Computed values

## NaP (#19), Ge substituting for P, 4a position (0.15, 0.18, 0.12), optimal growth conditions for forming this defect
r2SCAN with HSE06 band edges results
formation energy for EF in the middle of the band gap: 0.70 eV

## SiO2 (I-42d), P on Si's site, in the growth that favours it most
r2SCAN with HSE06 band edges results
remark: further charges may be stable
formation energy for EF in the middle of the band gap: 0.26 eV

## InAsS3 (#36), S-on-In antisite defect, at the chemical potential limit most favorable to the defect
r2SCAN+rVV10 with HSE06 band edges results
remark: further charges may be stable
formation energy for EF in the middle of the band gap: 1.09 eV

## MgGeN2 (#8), Ge-on-Mg antisite defect, Wyckoff position 2a at (0, 0, 0), chemical potentials set by the host's decomposition phases
r2SCAN with HSE06 band edges results
remark: further charges may be stable
formation energy for EF in the middle of the band gap: 1.03 eV